Computed values

* In3GaSb4 in P-43m, In migration by the vacancy mechanism, charge: 3, path: the easiest: r2SCAN+rVV10 on a learned potential's paths E$_{mig}$ 1.38 eV